ZrBaTe3 (space group Pnma) by r2SCAN+rVV10 -> net moment per formula unit 0.00 μB
Fe6SiP2 (space group P-62m) by PBE -> net moment per formula unit 9.52 μB
AlFe2Mo (space group Fm-3m) by PBE (remark: other calculations of this phase find no net moment) -> net moment per formula unit 0.80 μB
Ir4EuSrGe4 (space group Cmmm) by HSE06 (remark: another spin order may be lower) -> net moment per formula unit 7.05 μB